## orthorhombic NdFe₆Ga₆ in Immm, compare: mixture
DFT (PBEsol) results
remark: 4f moments left out
largest atomic magnetic moment calculated with the PBEsol functional: 1.91 μ_B